Calculated properties

Q: What does r2SCAN+rVV10 give for RbGaN4H8 (P4/n, tetragonal)?
A: The density of states effective mass for electrons is 0.40 mₑ, the Nc at 300 K is 6.4e+18 cm^-3, the energy distance from the lowest conduction band to the next is 2.17 eV, the hole effective mass mh* is 7.4 mₑ, the valence-band density-of-states effective mass is 16 mₑ and the VB effective density of states at 300 K is 1.6e+21 cm^-3.

Task: estimate the DFT (r2SCAN) result for SnCsSbF6 (P3, trigonal).
Answer: density of states effective mass for electrons 1.8 mₑ, Nc at 300 K 6.1e+19 cm^-3, energy distance from the lowest conduction band to the next 0.53 eV, hole effective mass mh* 3.4 mₑ, valence-band density-of-states effective mass 3.4 mₑ and VB effective density of states at 300 K 1.5e+20 cm^-3

Q: What does r2SCAN+rVV10 give for ordered AgI0.5Cl0.5 (I-42d, tetragonal)?
A: The density of states effective mass for electrons is 0.24 mₑ, the Nc at 300 K is 3e+18 cm^-3, the energy distance from the lowest conduction band to the next is 2.67 eV, the hole effective mass mh* is 1.5 mₑ, the valence-band density-of-states effective mass is 2.6 mₑ and the VB effective density of states at 300 K is 1e+20 cm^-3.

Q: What does r2SCAN+rVV10 give for C24H38N4NiO4P2S4 (P-1, triclinic)?
A: The density of states effective mass for electrons is 6.2 mₑ, the Nc at 300 K is 3.9e+20 cm^-3, the E(next same-spin CB) − E(lowest CB) is 1.01 eV, the separation between Ec↑ and Ec↓ is 0.02 eV, the hole effective mass mh* is 33 mₑ and the valence-band density-of-states effective mass is 5.9 mₑ.

Task: estimate the DFT (r2SCAN) result for Ba(NO2)2·H2O (P65, hexagonal).
Answer: density of states effective mass for electrons 4.2 mₑ, Nc at 300 K 2.2e+20 cm^-3, energy distance from the lowest conduction band to the next 0.00 eV, hole effective mass mh* 33 mₑ, valence-band density-of-states effective mass 26 mₑ and VB effective density of states at 300 K 3.3e+21 cm^-3

Q: What does r2SCAN+rVV10 give for Sr2BaS3 (P-3m1, trigonal)?
A: The density of states effective mass for electrons is 1.1 mₑ, the Nc at 300 K is 2.8e+19 cm^-3, the energy distance from the lowest conduction band to the next is 1.64 eV, the hole effective mass mh* is 0.96 mₑ, the valence-band density-of-states effective mass is 1.6 mₑ and the VB effective density of states at 300 K is 5e+19 cm^-3.

Q: What does r2SCAN+rVV10 give for BiPbO2F (P3m1, trigonal)?
A: The density of states effective mass for electrons is 0.98 mₑ, the Nc at 300 K is 2.4e+19 cm^-3, the energy distance from the lowest conduction band to the next is 2.21 eV, the hole effective mass mh* is 1.5 mₑ, the valence-band density-of-states effective mass is 1.6 mₑ and the VB effective density of states at 300 K is 4.9e+19 cm^-3.

Task: estimate the DFT (r2SCAN) result for ZnNa2GeO4 (Pc, monoclinic).
Answer: density of states effective mass for electrons 0.38 mₑ, Nc at 300 K 5.9e+18 cm^-3, energy distance from the lowest conduction band to the next 3.26 eV, hole effective mass mh* 7.8 mₑ, valence-band density-of-states effective mass 11 mₑ and VB effective density of states at 300 K 9.2e+20 cm^-3

Q: What does DFT (r2SCAN) give for BiYCaSrO6 (P-1, triclinic)?
A: The density of states effective mass for electrons is 0.74 mₑ, the Nc at 300 K is 1.6e+19 cm^-3, the energy distance from the lowest conduction band to the next is 0.06 eV, the hole effective mass mh* is 4.2 mₑ, the valence-band density-of-states effective mass is 7.2 mₑ and the VB effective density of states at 300 K is 4.8e+20 cm^-3.

Q: What does r2SCAN+U+rVV10 give for CoK2Br4 (P21/m, monoclinic)?
A: The density of states effective mass for electrons is 14 mₑ, the Nc at 300 K is 1.3e+21 cm^-3, the E(next same-spin CB) − E(lowest CB) is 0.00 eV, the hole effective mass mh* is 7.2 mₑ, the valence-band density-of-states effective mass is 5.9 mₑ and the VB effective density of states at 300 K is 3.6e+20 cm^-3.

Task: estimate the DFT (r2SCAN) result for tetragonal CsHF2.
Answer: density of states effective mass for electrons 0.53 mₑ, Nc at 300 K 9.6e+18 cm^-3, energy distance from the lowest conduction band to the next 1.33 eV, hole effective mass mh* 5.2 mₑ, valence-band density-of-states effective mass 4.6 mₑ and VB effective density of states at 300 K 2.5e+20 cm^-3

Task: estimate the r2SCAN+rVV10 result for Th2TlCs3Te6 (C2/m, monoclinic).
Answer: density of states effective mass for electrons 1.3 mₑ, Nc at 300 K 3.7e+19 cm^-3, energy distance from the lowest conduction band to the next 0.30 eV, hole effective mass mh* 1.1 mₑ, valence-band density-of-states effective mass 1.3 mₑ and VB effective density of states at 300 K 3.6e+19 cm^-3

Task: estimate the r2SCAN+U result for GaAlVF6 (P312).
Answer: density of states effective mass for electrons 1.6 mₑ, Nc at 300 K 4.9e+19 cm^-3, E(next same-spin CB) − E(lowest CB) 0.94 eV, separation between Ec↑ and Ec↓ 0.07 eV, hole effective mass mh* 31 mₑ and valence-band density-of-states effective mass 15 mₑ

Q: What does r2SCAN+rVV10 give for C12H16N4O6S (P21)?
A: The density of states effective mass for electrons is 8.3 mₑ, the Nc at 300 K is 6e+20 cm^-3, the energy distance from the lowest conduction band to the next is 0.00 eV, the hole effective mass mh* is 3.6 mₑ, the valence-band density-of-states effective mass is 8.0 mₑ and the VB effective density of states at 300 K is 5.7e+20 cm^-3.

Q: What does r2SCAN+rVV10 give for C8H10Li4O13 (C2221)?
A: The density of states effective mass for electrons is 3.6 mₑ, the Nc at 300 K is 1.7e+20 cm^-3, the energy distance from the lowest conduction band to the next is 0.00 eV, the hole effective mass mh* is 11 mₑ, the valence-band density-of-states effective mass is 13 mₑ and the VB effective density of states at 300 K is 1.2e+21 cm^-3.

Task: estimate the r2SCAN+rVV10 result for RbK2AlSb2 (Ibam).
Answer: density of states effective mass for electrons 0.21 mₑ, Nc at 300 K 2.3e+18 cm^-3, energy distance from the lowest conduction band to the next 0.70 eV, hole effective mass mh* 1.0 mₑ, valence-band density-of-states effective mass 2.4 mₑ and VB effective density of states at 300 K 9.1e+19 cm^-3

Task: estimate the DFT (r2SCAN) result for AlAgCaF6 (P-31c, trigonal).
Answer: density of states effective mass for electrons 0.62 mₑ, Nc at 300 K 1.2e+19 cm^-3, energy distance from the lowest conduction band to the next 1.35 eV, hole effective mass mh* 8.0 mₑ, valence-band density-of-states effective mass 27 mₑ and VB effective density of states at 300 K 3.5e+21 cm^-3

Task: estimate the r2SCAN+rVV10 result for RuRbBrCl6 (P1, triclinic).
Answer: density of states effective mass for electrons 7.9 mₑ, Nc at 300 K 5.6e+20 cm^-3, E(next same-spin CB) − E(lowest CB) 0.01 eV, hole effective mass mh* 2.1 mₑ, valence-band density-of-states effective mass 3.4 mₑ and VB effective density of states at 300 K 1.6e+20 cm^-3

Q: What does r2SCAN+rVV10 give for RbPb2LaBr8 (P2/m)?
A: The density of states effective mass for electrons is 1.2 mₑ, the Nc at 300 K is 3.1e+19 cm^-3, the energy distance from the lowest conduction band to the next is 0.35 eV, the hole effective mass mh* is 2.1 mₑ, the valence-band density-of-states effective mass is 3.1 mₑ and the VB effective density of states at 300 K is 1.4e+20 cm^-3.

Task: estimate the r2SCAN+U result for V2HfO6 (Cm, monoclinic).
Answer: density of states effective mass for electrons 7.5 mₑ, Nc at 300 K 5.1e+20 cm^-3, E(next same-spin CB) − E(lowest CB) 0.17 eV, hole effective mass mh* 20 mₑ, valence-band density-of-states effective mass 18 mₑ and VB effective density of states at 300 K 1.9e+21 cm^-3

Task: estimate the DFT (r2SCAN) result for PtCaTeO6 (P-31c, trigonal).
Answer: density of states effective mass for electrons 11 mₑ, Nc at 300 K 9e+20 cm^-3, energy distance from the lowest conduction band to the next 0.00 eV, hole effective mass mh* 4.5 mₑ, valence-band density-of-states effective mass 15 mₑ and VB effective density of states at 300 K 1.4e+21 cm^-3

Q: What does r2SCAN+rVV10 give for ThH2Br2 (R-3m, rhombohedral)?
A: The density of states effective mass for electrons is 4.8 mₑ, the Nc at 300 K is 2.7e+20 cm^-3, the energy distance from the lowest conduction band to the next is 0.00 eV, the hole effective mass mh* is 1.9 mₑ, the valence-band density-of-states effective mass is 4.8 mₑ and the VB effective density of states at 300 K is 2.7e+20 cm^-3.

Task: estimate the r2SCAN+U result for UKCsCl6 (P-31c, trigonal).
Answer: density of states effective mass for electrons 20 mₑ, Nc at 300 K 2.3e+21 cm^-3, E(next same-spin CB) − E(lowest CB) 0.00 eV, separation between Ec↑ and Ec↓ 0.90 eV, valence-band density-of-states effective mass 17 mₑ and VB effective density of states at 300 K 1.7e+21 cm^-3

Task: estimate the r2SCAN+rVV10 result for PrNa2KCl6 (R3, rhombohedral).
Answer: density of states effective mass for electrons 21 mₑ, Nc at 300 K 2.4e+21 cm^-3, energy distance from the lowest conduction band to the next 0.01 eV, hole effective mass mh* 18 mₑ, valence-band density-of-states effective mass 22 mₑ and VB effective density of states at 300 K 2.5e+21 cm^-3

Task: estimate the DFT (r2SCAN) result for NpBaKO4 (I4mm, tetragonal).
Answer: density of states effective mass for electrons 3.7 mₑ, Nc at 300 K 1.8e+20 cm^-3, E(next same-spin CB) − E(lowest CB) 0.06 eV, separation between Ec↑ and Ec↓ 0.41 eV, hole effective mass mh* 2.6 mₑ and valence-band density-of-states effective mass 2.6 mₑ

Q: What does r2SCAN+rVV10 give for TiOF2 (C2221, orthorhombic)?
A: The density of states effective mass for electrons is 20 mₑ, the Nc at 300 K is 2.2e+21 cm^-3, the energy distance from the lowest conduction band to the next is 0.00 eV, the hole effective mass mh* is 8.5 mₑ, the valence-band density-of-states effective mass is 15 mₑ and the VB effective density of states at 300 K is 1.5e+21 cm^-3.

Q: What does DFT (r2SCAN) give for LiCr2PaO8 (I-4m2)?
A: The density of states effective mass for electrons is 16 mₑ, the Nc at 300 K is 1.6e+21 cm^-3, the E(next same-spin CB) − E(lowest CB) is 0.00 eV, the hole effective mass mh* is 8.8 mₑ, the valence-band density-of-states effective mass is 6.2 mₑ and the VB effective density of states at 300 K is 3.9e+20 cm^-3.

Task: estimate the DFT (r2SCAN) result for RhTlCs2F6 (Fm-3m, cubic).
Answer: density of states effective mass for electrons 11 mₑ, Nc at 300 K 8.9e+20 cm^-3, energy distance from the lowest conduction band to the next 0.00 eV, valence-band density-of-states effective mass 49 mₑ, VB effective density of states at 300 K 8.6e+21 cm^-3 and energy offset between the first and second valence bands 0.00 eV

Task: estimate the r2SCAN+rVV10 result for SrNaCsCl4 (P21/m, monoclinic).
Answer: density of states effective mass for electrons 0.46 mₑ, Nc at 300 K 7.9e+18 cm^-3, energy distance from the lowest conduction band to the next 1.15 eV, hole effective mass mh* 3.3 mₑ, valence-band density-of-states effective mass 6.6 mₑ and VB effective density of states at 300 K 4.3e+20 cm^-3

Q: What does DFT (r2SCAN) give for Cr3GaS5 (P1, triclinic)?
A: The density of states effective mass for electrons is 3.1 mₑ, the Nc at 300 K is 1.4e+20 cm^-3, the E(next same-spin CB) − E(lowest CB) is 0.06 eV, the separation between Ec↑ and Ec↓ is 0.19 eV, the hole effective mass mh* is 2.0 mₑ and the valence-band density-of-states effective mass is 1.2 mₑ.

Q: What does DFT (r2SCAN) give for CaAc2ZrO6 (P21/c)?
A: The density of states effective mass for electrons is 1.7 mₑ, the Nc at 300 K is 5.6e+19 cm^-3, the energy distance from the lowest conduction band to the next is 0.18 eV, the hole effective mass mh* is 4.1 mₑ, the valence-band density-of-states effective mass is 6.5 mₑ and the VB effective density of states at 300 K is 4.2e+20 cm^-3.

Task: estimate the r2SCAN+rVV10 result for NaN2H6Br (C2/c, monoclinic).
Answer: density of states effective mass for electrons 0.43 mₑ, Nc at 300 K 7.1e+18 cm^-3, energy distance from the lowest conduction band to the next 2.53 eV, hole effective mass mh* 4.4 mₑ, valence-band density-of-states effective mass 5.9 mₑ and VB effective density of states at 300 K 3.6e+20 cm^-3